{"formula": "Bi3NbO5", "sg": "P-1", "xc": "r2SCAN+rVV10", "conventional cell volume [Å³]": 1291, "number of atoms in the cell": 72}